DFT results

1. LiMn4O8 (space group P212121): DFT-HSE06 largest magnitude of the magnetisation integrated over one Mn-centred atomic sphere 3.36 μ_B
2. R-3m KTbS2(10-14) on F-43m GaAs(110): r2SCAN+rVV10 work of separation W_sep 0.535 J/m^2, minimum distance across the interface d_min 2.43 angstrom, interface dipole potential step ΔV -1.35 eV
3. tetragonal LaMg2PtSi (space group I4mm): DFT-r2SCAN abs(CQ) for Mg 4.51 MHz, highest pure quadrupole resonance frequency of magnesium 1.34 MHz, electric field gradient Vzz at Si 0.94 ×10²¹ V/m², EFG asymmetry (Si) 0.00
4. tetragonal V5GaAl2 (space group I4/mmm): DFT-r2SCAN free-carrier plasma energy without interband screening 3.19 eV, unscreened plasma energy (minimum over polarisation directions) 3.06 eV, lowest plasmon energy 18.56 eV, solar absorptance at zero transmittance 41 %, daylight transmission at 10 nm thickness 20 %, hyperbolic window width 0.00 eV
5. tetragonal FeMoO4Cl (space group P4/nmm): r2SCAN+U site-averaged Fe spin moment (incl. induced contributions) 5 μ_B
6. tetragonal Ba5Sr4Mg (space group P4/mmm): DFT-r2SCAN calculated band gap Eg 0.00 eV
7. Rb2ScF5 (space group C2/m): r2SCAN shifted to the HSE06 gap 589 nm refractive index for polarization 48° off the c-axis 1.46, refractive index for 589 nm light polarised parallel to the b-axis 1.46, refractive index at 589 nm in a direction 19° from the a axis 1.47
8. orthorhombic TiRh2Si (space group Fmmm): r2SCAN+SOC volume 13.6 Å³ per atom
9. CuHg2GaTe4 (space group I-42m): r2SCAN+rVV10 G-modulus 18 GPa, Young modulus 49 GPa
10. cubic HfRu3C (space group Pm-3m), -0.8% biaxial strain in the (110) plane: OFR2 density of states within about 0.2 eV of the Fermi energy 0.281 states/eV per atom, strain energy 3.180 meV atom⁻¹, mean biaxial stress (tension positive) -4.632 GPa
11. rhombohedral SrBi2S4 (space group R3m), R3m order with 10% unlike pairs: r2SCAN+D3(BJ) energy relative to the R-3m ordering with 40% unlike pairs 122.6 meV atom⁻¹
12. cubic Ti4CN3 (space group Pm-3m), neutral N vacancy (V_N), N-rich: DFT-r2SCAN energy of formation with atoms fixed at their unrelaxed positions 3.55 eV, net moment change 0.0 μ_B
13. orthorhombic vanadium arsenide (space group Cmcm): DFT-r2SCAN product of resistivity and electron mean free path along the least favourable axis 47.9 ×10⁻¹⁶ Ω m²
14. alpha-boron suboxide: DFT-r2SCAN static k value 6.3
15. triclinic Ge8Se7S (space group P-1): r2SCAN+rVV10 G-modulus 20 GPa, Young modulus 50 GPa
16. rhombohedral CaGa2As2 (space group R-3m): HSE06 + spin-orbit coupling ratio of electrical conductivity to relaxation time at room temperature without doping 0.00092 ×10¹⁸ per Ω m s, ratio of electrical conductivity to relaxation time at 600 K without doping 0.098 ×10¹⁸ per Ω m s, ratio of electrical conductivity to relaxation time at 900 K without doping 0.61 ×10¹⁸ per Ω m s